Calculated properties

[SevenNet-l3i5 (machine-learned potential)] Y2Sc2GaN5 (R3m): conventional cell volume (hexagonal axes) = 375.3 Å³, number of formula units Z = 3